First-principles data

| Formula | Space group | Case | Method | Cutoff frequency for 50% of the phonon heat transport in 100 nm grains [cm-1] | Cutoff frequency for 90% of the phonon heat transport in 100 nm grains [cm-1] |
|---|---|---|---|---|---|
| YRhTeO$_6$ | #163 | temp. 600 K | r2SCAN | 92 | 234 |
| Ca$_2$Cr$_3$O$_8$ | #2 | temp. 300 K | r2SCAN+U | 102 | 244 |